Rb₃NaMn₂O₈ in P3̄m1
functional: r2SCAN+U
electron mass (in the ab plane): 4.0 m_e
electron mass (along c): 8.2 m_e

NaPuSiS₄ in P1̄
functional: r2SCAN meta-GGA
electron mass (at 4° from [1−10]): 3.7 m_e